Crystal & Symmetry & Theory & Remark & Result \\
\hline
KCaMoF5 & Pmmm & HSE06 & - & net moment 0.00 μB per formula unit \\
KSrGa2Sn2 & P63/mmc & r²SCAN & - & net moment 0.00 μB/formula unit \\
Pd5GeSb & P4/mmm & r²SCAN & - & total magnetic moment 0.00 μB per formula unit \\
La8Ru3Si12 & P-6m2 & r²SCAN & - & net moment 0.00 μB/formula unit \\
TaRuPt4Si & P4/mmm & r²SCAN & the magnetic order is undecided & net moment 0.62 μB per formula unit \\
Ni5Ag & P4/mmm & LDA & another spin order may be lower & magnetic moment per formula unit 2.77 μB \\
NiCoS2 & P-4m2 & optB88-vdW & - & total magnetic moment 0.00 μB/formula unit \\
Zn4W4Mo3N14 & P-6m2 & r²SCAN & - & magnetic moment 0.00 μB/formula unit \\
LaY2PuO8 & Cmmm & r²SCAN & - & total magnetic moment per formula unit 0.00 μB \\
Y4ZnAl & P4/mmm & r²SCAN & - & net moment per formula unit 0.00 μB \\
CsAsF6 & P3m1 & PBE0 & - & net moment 0.00 μB/formula unit \\
Zr3Hg2N2 & R-3m & r²SCAN & - & magnetic moment 0.00 μB per formula unit \\